With r²SCAN+U, we obtain for Y7Cu16FeO32 (C2) (remark: the magnetic order is undecided) a net moment of 3.00 μB/formula unit.
With DFT-LDA, we obtain for TiCrCl6 (No. 146) (remark: other calculations of this phase find no net moment) a net moment of 4.0 μB/formula unit.
With r²SCAN+U+rVV10, we obtain for LiTl2VCl6 (No. 12) a net moment of 0.00 μB/formula unit.
Calculations on ZrZnAl2 (No. 123) with r²SCAN yield a net moment of 0.00 μB/formula unit.
With r²SCAN+U, we obtain for RbLiFe2O4 (No. 182) a net moment of 0.00 μB/formula unit.
Calculations on Cu2PdWSe4 (No. 111) with r²SCAN yield a net moment of 0.00 μB/formula unit.
Calculations on Sr2CaRuO6 (No. 87) with HSE (remark: other calculations of this phase find no net moment) yield a net moment of 2.0 μB/formula unit.
Calculations on FeGaAl (No. 129) with r²SCAN yield a net moment of 0.00 μB/formula unit.
Calculations on La5Ir2Au (No. 140) with r²SCAN yield a net moment of 0.79 μB/formula unit.
Calculations on K2Zn(N3)N (No. 123) with r²SCAN+rVV10 yield a net moment of 0.00 μB/formula unit.
With GGA-PBEsol, we obtain for ScHfRuCo (No. 99) (remark: doubtful) a net moment of 0.19 μB/formula unit.
With r²SCANh, we obtain for Cs2Se3 (Cmc21) a net moment of 0.00 μB/formula unit.
With r²SCAN, we obtain for Ti8Tl4CN3 (P-3m1) (remark: the magnetic order is undecided) a net moment of 0.00 μB/formula unit.
With r²SCAN, we obtain for FePd6Sn (No. 225) a net moment of 0.00 μB/formula unit.
With r²SCAN, we obtain for CaYGe3 (No. 59) a net moment of 0.00 μB/formula unit.
Calculations on Al4AsP3 (P-43m) with HSE yield a net moment of 0.00 μB/formula unit.
Calculations on ZnInAlSe4 (No. 160) with r²SCAN+rVV10 yield a net moment of 0.00 μB/formula unit.
With r²SCAN+rVV10, we obtain for VSnAs2 (No. 4) a net moment of 0.00 μB/formula unit.
With r²SCAN, we obtain for Ca(PF6)F (P-1) a net moment of 0.00 μB/formula unit.
With r²SCAN+rVV10, we obtain for La4I9Br3 (No. 6) a net moment of 0.00 μB/formula unit.
Calculations on HgHfCl6 (No. 148) with r²SCAN+rVV10 yield a net moment of 0.00 μB/formula unit.
With r²SCAN, we obtain for Cr5Co3P4 (Pm) a net moment of 0.00 μB/formula unit.
With r²SCAN+rVV10, we obtain for La8Sb3As3 (No. 5) a net moment of 1.30 μB/formula unit.
With r²SCAN, we obtain for Ho2Pt2O7 (No. 227) (remark: 4f moments left out) a net moment of 0.00 μB/formula unit.